Computed values

O'-form P$_{2}$O$_{5}$, at 600 K; r2SCAN+rVV10; frequency below which heat is carried (50%) 101 cm-1; frequency below which heat is carried (90%) 466 cm-1